KBi4F13 [I-4, No. 82], fluorine self-interstitial, Δμ at the growth limit of lowest defect ΔH_f
functional: r2SCAN with HSE06 band edges
formation energy with Fermi level at valence band top (charge 0): 0.64 eV
formation energy with Fermi level at valence band top (charge -1): 2.80 eV

hexagonal barium aluminum oxide [P63, No. 173], self-trapped hole polaron
functional: r2SCAN meta-GGA
trapping energy: 0.84 eV
level above valence band: 2.19 eV
distortion energy: 1.35 eV

ordered HfS1.25Te0.75 [P3m1, No. 156]
functional: SevenNet-0 (machine-learned potential)
remark: doubtful: it includes the strain energy of another functional's geometry
formation energy: -1.27 eV/atom

α-caesium tin iodide
functional: r2SCAN+rVV10
formation energy: -1.04 eV/atom

Sc4C3 [I-43d, No. 220]
functional: r2SCAN meta-GGA
electron density of states mass: 0.95 m_e
effective density of conduction states at 300 K: 2.3e+19 per cm³
distance to the next conduction band: 0.00 eV
hole mass: 0.21 m_e
hole density of states mass: 0.49 m_e
effective density of valence states at 300 K: 8.5e+18 per cm³

trirhenium nonaiodide [P21/m, No. 11], oxygen replacing iodine, Wyck. 2e, frac. coords [0.46, 0.25, 0.56]
functional: r2SCAN+rVV10 with HSE06 band edges
zero phonon line (hole capture at charge -1): 0.96 eV
relaxation energy (hole capture at charge -1): 0.11 eV
mean phonon energy (hole capture at charge -1): 47 meV
emission peak if radiative (hole capture at charge -1): 0.85 eV
emission width at 300 K (hole capture at charge -1): 0.20 eV

Pd2MnSi [Cmcm, No. 63]
functional: r2SCAN meta-GGA
reflectance (450 nm): 48 %
reflectance (550 nm): 51 %
reflectance (633 nm): 53 %
reflectance (650 nm): 53 %

FePt3Sb3As3Te2 [P21]
functional: r2SCAN+rVV10
volume: 20.3 Å³/atom

FrReBr6 [C2/c, No. 15]
functional: r2SCAN+rVV10
states at Fermi level with spin-orbit coupling: 0.53 per eV per atom

Nb(100)/1L α-In2Se3 (octahedral In down) junction
functional: r2SCAN+rVV10
remark: the sheet didn't stay whole
unrelaxed work of separation: 5.828 J/m²
spacing: 1.482 Å
work function of the contact: 3.629 eV
change of vacuum level on adding the sheet: 1.005 eV

SmIr3B2 [P6/mmm, No. 191]
functional: r2SCAN meta-GGA
interband ε2 (0.5 eV): 44
interband ε2 (0.75 eV): 42
interband ε2 (1 eV): 24
interband ε2 (1.25 eV): 18
interband ε2 (1.5 eV): 21
interband ε2 (2 eV): 22

Li2Ti3Pd2AuIn3(01-14) slab [P3m1, No. 156]
functional: r2SCAN meta-GGA
remark: may be polar
surface energy: 1.49 J/m2

Te2Se [P63mc, No. 186], relaxed from Cmc2_1
functional: PET-MAD-S 1.6 (machine-learned potential)
remark: doubtful: it includes the strain energy of another functional's geometry
formation energy: 0.03 eV/atom

MoO(SO4) [P4/n]
functional: r2SCAN+U
formation energy: -1.72 eV/atom

ordered Mg0.25Cd0.75Te [I-42m, No. 121], lithium replacing magnesium, Δμ at the growth limit of lowest defect ΔH_f
functional: r2SCAN+rVV10 with HSE06 band edges
formation energy with Fermi level in mid gap: 0.21 eV

CaZn31O16Se16 [C2]
functional: r2SCANh
volume: 16.5 Å³/atom

Ba3GeSe4 [Pmn21, No. 31]
functional: r2SCAN+rVV10
field gradient Vzz (Ge): 14.1 ×10²¹ V/m²
field gradient's asymmetry (Ge): 0.40
quadrupole coupling size (Ge): 66.8 MHz
highest NQR line (Ge): 11.0 MHz

Ti5MoGa2 [P-4m2]
functional: r2SCAN meta-GGA
absorption of a small sphere in water (400 to 700 nm): 14 μm²/μm³
absorption of a small sphere in water (700 to 1350 nm): 4.4 μm²/μm³

Zn4O3S [I-42m], (001) surface, ending in half a plane of Zn over OS, from the bulk band edges
functional: r2SCAN meta-GGA
surface ionization energy: 5.69 eV

Sc3S [Cmcm, No. 63]
functional: r2SCAN meta-GGA
states at the Fermi level: 0.69 per eV per atom

Li2Mg3TiO6 [C2/m]
functional: r2SCAN+SOC
valence spin splitting: 0.00 meV
valence spin splitting coefficient α: 0.00 eV Å
conduction spin splitting: 0.00 meV
conduction spin splitting coefficient α: 0.00 eV Å

Na2HPO3·5H2O [Pmn21, No. 31]
functional: r2SCAN+rVV10 shifted to the HSE06 gap
refractive index at long wavelengths: 1.46
electronic permittivity: 2.13
refractive index at 589 nm: 1.47
birefringence at long wavelengths: 0.020
birefringence at 589 nm: 0.020
Abbe number: 75
measured: refractive index 1.443 (at 589 nm, 298 K)

CuFeAsO6 [C2/c, No. 15]
functional: r2SCAN+U
shear modulus: 63.2 GPa
Young's modulus: 165 GPa
Poisson ratio: 0.30
density: 5.47 g/cm³
hydrostatic bulk modulus: 118 GPa
universal anisotropy index: 2.3

RuCu4Ag4 [I4/mmm, No. 139]
functional: DFT (PBEsol)
bulk modulus: 151 GPa